Computed values

We ran DFT-r2SCAN on orthorhombic TaGe (Immm) and found that its bare Drude plasma energy is 2.68 eV, its minimum unscreened ħω_p over polarizations is 2.45 eV, its lowest plasmon energy ħω_pl is 19.35 eV, its solar absorptance of an opaque sample is 48 %, its VLT (10 nm film) is 24 % and its spectral width of the indefinite-permittivity range is 0.00 eV. When tetragonal AgCuIr (P4/nmm) is calculated with DFT-r2SCAN, the bare Drude plasma energy is 5.27 eV, the minimum unscreened ħω_p over polarizations is 4.08 eV, the lowest plasmon energy ħω_pl is 23.45 eV, the localized surface plasmon resonance quality factor −ε1/ε2 at 633 nm is 0.60, the solar absorptance of an opaque sample is 30 % and the VLT (10 nm film) is 17 %. We ran DFT-r2SCAN on orthorhombic Au3NiLa2 (Pmm2) and found that its bare Drude plasma energy is 4.22 eV, its minimum unscreened ħω_p over polarizations is 3.87 eV, its lowest plasmon energy ħω_pl is 11.25 eV, its localized surface plasmon resonance quality factor −ε1/ε2 at 633 nm is 0.27, its solar absorptance of an opaque sample is 42 % and its VLT (10 nm film) is 33 %. When monoclinic Ga2Pd3Ba2 (C2/m) is calculated with DFT-r2SCAN, the bare Drude plasma energy is 3.25 eV, the minimum unscreened ħω_p over polarizations is 1.89 eV, the lowest plasmon energy ħω_pl is 8.61 eV, the localized surface plasmon resonance quality factor −ε1/ε2 at 633 nm is 0.20, the solar absorptance of an opaque sample is 45 % and the VLT (10 nm film) is 40 %.